{"compound": "LiSr2AgO4", "space_group": "P4/mmm", "method": "rVV10", "harmonic average of the effective mass of holes over crystal directions [mₑ]": 1.029, "Voigt–Reuss–Hill shear modulus [GPa]": 45.59, "VRH Young's modulus [GPa]": 117.0, "single-crystal elastic constant C11 [GPa]": 223.2, "single-crystal elastic constant C12 [GPa]": 46.16}
{"compound": "V2LuK3O8", "space_group": "P21/m, no. 11", "method": "r2SCAN meta-GGA", "principal component of the electric field gradient at the lutetium site [×10²¹ V/m²]": -5.75, "(Vxx − Vyy)/Vzz at the Lu site": 0.49, "absolute value of the nuclear quadrupole coupling constant of lutetium [MHz]": 485, "highest pure quadrupole resonance frequency of lutetium [MHz]": 101}
{"compound": "Ba3P6O6N8", "space_group": "P-3, no. 147", "system": "nitrogen antisite on the oxygen site (NO), Δμ from equilibrium with the host's decomposition products", "method": "r²SCAN with HSE06 band edges", "charge-state +1 formation energy (EF at the VB maximum) [eV]": 2.29, "charge-state 0 formation energy (EF at the VB maximum) [eV]": 2.62, "charge-state -1 formation energy (EF at the VB maximum) [eV]": 4.03}
{"compound": "columbite-type V2MgO6", "system": "vacancy on the vanadium sublattice (v_V)", "method": "r²SCAN with HSE06 band edges", "trap level Et − Ev (+/0) [eV]": 0.82, "trap depth Ec − Et (+/0) [eV]": 2.74, "trap level Et − Ev (0/−) [eV]": 2.09, "trap depth Ec − Et (0/−) [eV]": 1.47, "trap level Et − Ev (−/2−) [eV]": 2.30, "trap depth Ec − Et (−/2−) [eV]": 1.26}
{"compound": "SnAuLaS", "space_group": "R-3m, no. 166", "method": "r²SCAN+rVV10", "N(EF) with SOC [per eV per atom]": 0.30}
{"compound": "NaRb5O2Se", "space_group": "P4/mmm, no. 123", "method": "r²SCAN+rVV10", "shortest Na–O bond length [angstrom]": 2.16, "shortest Rb–O bond length [angstrom]": 2.77, "shortest Rb–Se bond length [angstrom]": 3.57}
{"compound": "SnMg2GeP4 (1 1 0)", "space_group": "I-4, no. 82", "system": "top layer P, then MgSn, from the bulk band edges", "method": "HSE06 hybrid DFT", "CBM depth below vacuum [eV]": 3.49}
{"compound": "SnNiY", "space_group": "Pnma, no. 62", "system": "Mössbauer signal from 119Sn nuclei", "method": "r2SCAN meta-GGA", "Sn IS vs. CaSnO3 or SnO2 [mm/s]": 1.65, "quadrupole splitting (QS) at the Sn site [mm/s]": -0.84, "principal component of the electric field gradient at the tin site [×10²¹ V/m²]": 10.1, "(Vxx − Vyy)/Vzz at the Sn site": 0.12}
{"compound": "Ga3Ir4V", "space_group": "I4/mmm, no. 139", "method": "r2SCAN meta-GGA", "second-order elastic constant C11 [GPa]": 355, "second-order elastic constant C12 [GPa]": 222, "second-order elastic constant C13 [GPa]": 196, "second-order elastic constant C33 [GPa]": 345, "second-order elastic constant C44 [GPa]": 82.2, "second-order elastic constant C66 [GPa]": 174}
{"compound": "Al3NiRu2", "space_group": "P-3m1, no. 164", "method": "WC", "mean density of states in a window of roughly ±0.2 eV centred on EF [states/eV per atom]": 0.239}
{"compound": "Rb2Ce2DyS6", "space_group": "C2/m", "method": "r²SCAN+rVV10", "remark": "4f levels left out", "net moment μ_net not counting the dysprosium 4f electrons [μB per formula unit]": 1, "magnetization excluding the Dy 4f moments [T]": 0.035, "percentage spin polarisation at EF without the 4f moments of Dy": 100}
{"compound": "hexagonal La2O3", "space_group": "P-3m1", "system": "N on O's site next to Sr on La's site", "method": "PBE0", "remark": "the host may rearrange around N_O–Sr_La(+1)", "trap level Et − Ev (+/−) [eV]": 2.54}
{"compound": "SrCuTe2O6", "space_group": "C2/c, no. 15", "method": "r²SCAN+U", "bulk modulus B [GPa]": 49}
{"compound": "Im-3m Li(110) on P63mc MoN(11-20), fit 4", "method": "r²SCAN+rVV10", "work of separation [J/m²]": 2.47, "d_min (film–substrate) [angstrom]": 1.94, "contact potential Vc [eV]": -0.855}
{"compound": "NaLaP2O7", "space_group": "Pnma", "method": "r2SCAN meta-GGA", "absolute value of the nuclear quadrupole coupling constant of lanthanum [MHz]": 48.2, "highest pure quadrupole resonance frequency of lanthanum [MHz]": 10.3}
{"compound": "SnFe3", "space_group": "Pm-3m, no. 221", "method": "r2SCAN meta-GGA", "shortest Fe–Fe bond length [angstrom]": 2.70, "shortest Fe–Sn bond length [angstrom]": 2.70}
{"compound": "amorphous Si0.57N0.13H0.3 (mass density 2.088 g cm⁻³)", "method": "r²SCAN+rVV10", "remark": "a learned potential made the glass", "Young's modulus E [GPa]": 79.302, "mean coordination number ⟨r⟩": 3.809, "average bond length [angstrom]": 2.169, "formation energy [eV per atom]": -0.074, "pressure (p) [GPa]": 1.005}
{"compound": "Zn3Pd2Ti (1 1 0)", "space_group": "P4mm, no. 99", "system": "9.0 Å thick film", "method": "DFT-LDA", "net spin moment [μ_B/atom]": 0.00}
{"compound": "Al4SiC4", "space_group": "P63mc, no. 186", "method": "r2SCAN meta-GGA", "energy spacing of the two uppermost valence bands [eV]": 0.00}
{"compound": "YPdP", "space_group": "P63/mmc", "method": "vdW-DF3-opt2", "bulk modulus B [GPa]": 121}
{"compound": "ZnLi4N2 (11-20)", "space_group": "R-3m, no. 166", "system": "7.2 Å thick film", "method": "mBEEF", "computed E_gap [eV]": 1.70}
{"compound": "Ba2ZrS4", "space_group": "I4/mmm", "method": "vdW-DF3-opt2", "E_f [eV per atom]": -2.05}
{"compound": "VTiLa2O6", "space_group": "P21/c, no. 14", "system": "start: r²SCAN", "method": "spin-polarised G0W0@r²SCAN (with r²SCAN+U's spin-orbit coupling added)", "Eg (r²SCAN+G₀W₀+SOC) [eV]": 1.17, "CBM exchange splitting Δex (G₀W₀/r²SCAN + SOC) [eV]": 0.00, "onset of unoccupied d states measured from the conduction band bottom (G0W0+SOC, r2SCAN starting point) [eV]": 0.00}
{"compound": "Sr2.667Ca0.333SiO", "space_group": "Pnma, no. 62", "system": "substitutionally disordered alloy", "method": "r²SCAN+rVV10", "mixing enthalpy ΔH_mix [meV atom⁻¹]": 8.4, "regular-solution interaction parameter [eV per shared site]": 0.142, "ρ [g/cm3]": 3.90, "deviation from Vegard's law, (V − V_Vegard)/V_Vegard [%]": 0.2}